{"compound": "Sc2HfGa", "space_group": "No. 123", "method": "r2SCAN meta-GGA", "volume of the unit cell (Z = 1) [Å³]": 83.90}
{"compound": "Rb4Ca3Br10", "space_group": "No. 139", "method": "r2SCAN+rVV10", "volume of the unit cell (34 atoms) [Å³]": 1241}